Simulation summary

ordered BaHf0.75Ti0.25O3 (Im-3m) | DFT-r2SCAN | cell volume (40 atoms): 564.4 Å³
Zr2SnSSe5 (P3m1) | rVV10 | cell volume V (9 atoms): 233.7 Å³
Cs2TeBrF6 (Fm-3m) | optB88-vdW | cell volume V: 985.2 Å³ | number of atoms in the cell: 40
BeCrN2 (beryllium chromium nitride) (R3m) | DFT-r2SCAN | cell volume (hexagonal axes): 90.84 Å³ | number of formula units Z: 3